With r²SCAN+rVV10, we obtain for MoTe2 (P21/m) a total spin moment of 0.00 μB/formula unit.
With r²SCAN+rVV10, we obtain for Li3MgGe (No. 63) a total spin moment of 0.00 μB per formula unit.
With DFT (r2SCAN), we obtain for CaPtGe (No. 62) a magnetic moment of 0.00 μB/formula unit.
Calculations on TlTaF8 (No. 2) with r²SCAN+rVV10 yield a net magnetic moment of 0.00 μB per formula unit.